DFT results

* perovskite KVF3: r2SCAN+U mean K Bader volume 18.5 Å3, mean V Bader volume 9.9 Å3, mean F Bader volume 14.1 Å3